| crystal | symmetry | system | method | result |
|---|---|---|---|---|
| AgSbS | Pnma | (201) surface | r²SCAN | surface formation energy 0.3 J m⁻² |
| HfGeS | P4/nmm, No. 129 | - | r²SCAN | electric field gradient Vzz at Hf -9.16 ×10²¹ V/m²; EFG asymmetry (Hf) 0.00; Hf quadrupolar coupling magnitude 746 MHz; highest pure quadrupole resonance frequency of hafnium 160 MHz; electric field gradient Vzz at Ge -13.1 ×10²¹ V/m²; EFG asymmetry (Ge) 0.00 |
| Li3NbO4 | Pmn21 | - | r²SCAN | spontaneous polarization Ps 78.8 μC/cm2; upper bound on the polarization switching barrier 15.7 meV per atom; upper bound to the double-well depth of the polar distortion -12.8 meV per atom; ideal polarisation reversal field (upper limit) 5.9 MV/cm; energy difference ΔE (non-polar reference minus polar structure) -12.8 meV per atom |
| C23H14O3 | P-1 | - | r²SCAN with spin–orbit coupling | r2SCAN Eg w/ SOC 2.24 eV |